InGeS3 in #162; r2SCAN+rVV10 shifted to the HSE06 gap; refractive index n (λ → ∞) 2.62; ion-clamped dielectric constant 6.85; n at 589 nm 2.82; birefringence Δn at long wavelengths 0.234; birefringence Δn at 589 nm 0.290; direct optical absorption onset E_onset at 1 μm⁻¹ 2.91 eV
Cs2LiPS4 in #70; r2SCAN+rVV10; mean Bader charge on cesium atoms 0.83 e; mean Bader charge on lithium atoms 0.87 e; mean Bader charge on phosphorus atoms 1.56 e; mean Bader charge on sulfur atoms -1.03 e
SrMn2As2 in #164; HSE; calculated lowest direct bandgap 1.95 eV
vacancy-ordered double perovskite Cs2SnBr6 in #225; HSE06+D3; ΔH_f -1.43 eV per atom